Computed values

At the mBEEF level, tetragonal Y2AgCd in P4/mmm, No. 123 (+3.6% biaxial (001) strain at constant perpendicular cell length) shows a density of states within about 0.2 eV of the Fermi level of 0.694 states/eV per atom, a mean Fermi velocity of 4.252 10⁵ m/s, an energy relative to the unstrained cell of 26.00 meV/atom and a mean in-plane stress, positive in tension of 4.429 GPa.
According to BEEF-vdW, IrPtCo3Al5 in P4mm (remark: doubtful) has a density of states within about 0.2 eV of the Fermi level of 0.412 states/eV per atom.
At the r²SCAN level, Mo2PtRh in P4/mmm shows a density of states within about 0.2 eV of the Fermi level of 0.650 states/eV per atom, a mean Fermi velocity of 4.979 10⁵ m/s, a Drude plasma energy (mean over directions) of 6.621 eV, a Drude plasma energy (in the basal plane) of 7.111 eV, a Drude plasma energy (along c) of 5.513 eV and a resistivity times mean free path, ρλ (mean over directions) of 7.790 10⁻¹⁶ Ω m².
According to SCAN, orthorhombic WNb in Cmme, No. 67 has a density of states within about 0.2 eV of the Fermi level of 0.608 states/eV per atom and a mean Fermi velocity of 6.345 10⁵ m/s.
According to HSE06, tetragonal Hf2Al in I4/mmm, No. 139 has a density of states within about 0.2 eV of the Fermi level of 0.307 states/eV per atom and a mean Fermi velocity of 7.267 10⁵ m/s.
At the HISS level, tetragonal ordered In0.5Al0.25Ga0.25Te in I-42m, No. 121 shows a density of states within about 0.2 eV of the Fermi level of 0.101 states/eV per atom.
According to r²SCAN, Ge5SiC4 in Imm2 (at 9 GPa) has a density of states within about 0.2 eV of the Fermi level of 0.161 states/eV per atom.
At the PBEsol level, cubic TiScO3 in Pm-3m, No. 221 shows a density of states within about 0.2 eV of the Fermi level of 0.528 states/eV per atom.
According to LDA, orthorhombic CaGe in Cmcm, No. 63 has a density of states within about 0.2 eV of the Fermi level of 0.455 states/eV per atom.
According to HSE06, MoNi3 in P63/mmc has a density of states within about 0.2 eV of the Fermi level of 0.651 states/eV per atom.
At the AM05 level, D022 WNi3 shows a density of states within about 0.2 eV of the Fermi level of 0.676 states/eV per atom and a mean Fermi velocity of 3.134 10⁵ m/s.
According to OFR2, MgRh6Ni in C2/m (remark: doubtful: the average over energy may be far from the value at the Fermi level itself, and can even change the other way) has a density of states within about 0.2 eV of the Fermi level of 1.118 states/eV per atom.
At the PBEsol level, cubic IrGaGe in F-43m, No. 216 (same cell size and shape as CoGaGe) shows a density of states within about 0.2 eV of the Fermi level of 0.476 states/eV per atom and a mean Fermi velocity of 8.286 10⁵ m/s.
According to PBEsol, the tetragonal BaFeRhAs2(100) surface in I-4m2, No. 119 (film 6.0 angstroms in thickness) has a density of states within about 0.2 eV of the Fermi level of 0.648 states/eV per atom, a spin polarisation near the Fermi level of -30.86 % and a largest spin moment on one atom of 2.139 μB.
According to PBEsol, the (100) surface of Ni3Sb in I4/mmm (3.7 Å film) has a density of states within about 0.2 eV of the Fermi level of 1.272 states/eV per atom.
According to WC, trigonal Ti2N2Se in P-3m1, No. 164 has a density of states within about 0.2 eV of the Fermi level of 0.161 states/eV per atom.
At the TM level, tetragonal Mg4TiAg5 in P4/mmm, No. 123 shows a density of states within about 0.2 eV of the Fermi level of 0.439 states/eV per atom, a spin polarisation near the Fermi level of 10.47 % and a largest spin moment on one atom of 0.726 μB.
According to LDA, cubic Y6Al2C in Fm-3m, No. 225 (remark: doubtful: the average over energy may be far from the value at the Fermi level itself, and can even change the other way) has a density of states within about 0.2 eV of the Fermi level of 0.676 states/eV per atom.
At the rMS-RPBEl level, the tetragonal MgGa2Al2(100) surface in I4/mmm, No. 139 (film 6.2 angstroms in thickness) shows a density of states within about 0.2 eV of the Fermi level of 0.385 states/eV per atom.
At the PBEsol level, tetragonal Ag2AuIn in P4/mmm, No. 123 (same cell size and shape as Pd2AuIn) shows a density of states within about 0.2 eV of the Fermi level of 0.267 states/eV per atom and a mean Fermi velocity of 12.07 10⁵ m/s.
At the HISS level, tetragonal TiCoAl in I4mm, No. 107 (-1% [001] uniaxial strain) shows a density of states within about 0.2 eV of the Fermi level of 0.528 states/eV per atom and a mean Fermi velocity of 3.294 10⁵ m/s.
According to r2SCAN+SOC, the tetragonal Hf3Al2(100) surface in P4_2/mnm, No. 136 (film 15.0 angstroms in thickness) has a density of states within about 0.2 eV of the Fermi level of 0.986 states/eV per atom.
At the LDA level, the (110) surface of Ni3Cu7 in C2/m (10.2 Å film) shows a density of states within about 0.2 eV of the Fermi level of 0.752 states/eV per atom.
At the LDA level, MgHfAs2 in R-3m shows a density of states within about 0.2 eV of the Fermi level of 0.199 states/eV per atom and a mean Fermi velocity of 5.945 10⁵ m/s.